Computed values

Formula; Symmetry; Method; Result
Mg2Y2HgAu3; I4mm, No. 107; DFT (LDA); "cell volume V 316.7 Å³; number of formula units Z 2"
shandite Co3Sn2S2; -; DFT (r2SCAN); unit cell volume (hexagonal axes, 21 atoms) 324.0 Å³
KMg3ZnBi3; R3m; PET-OMat-S (machine-learned potential); "unit-cell volume (hexagonal axes) 777.6 Å³; number of atoms in the cell 24"
HfRhCu2; I4/mmm; r2SCAN+rVV10; volume of the conventional unit cell (Z = 2) 112.5 Å³